Simulation summary

ScZrN2 (I41/amd) was studied in r2SCAN, where its conventional cell volume equals 187.0 Å³, its number of formula units Z equals 4 and its volume per atom equals 11.69 Å³.
Within HISS, Ti4Ni4In2BiSb (I-4) is found to have a volume of the unit cell (24 atoms) of 408.9 Å³.
Within PBE, monoclinic indium tantalate is found to have a conventional cell volume (Z = 2) of 150.2 Å³.
MoGa2Si (P4/nmm) was studied in r2SCAN, where its conventional cell volume equals 1396 Å³ and its number of formula units Z equals 20.
aluminum tantalate (AlTaO4) (P1) was studied in r2SCAN, where its unit cell volume equals 245.0 Å³ and its number of formula units Z equals 4.
Mg3BeP2N6 (P1) was studied in PET-OMAD-S (machine-learned potential), where its volume of the unit cell equals 120.9 Å³ and its number of atoms in the cell equals 12.
Within r²SCAN+SOC, HfZr4In (P2/m) is found to have a cell volume V (Z = 1) of 135.5 Å³ and a volume per atom of 22.58 Å³.
SrCaOTe (P63mc) was studied in vdW-DF2, where its volume of the unit cell equals 239.3 Å³ and its number of formula units Z equals 2.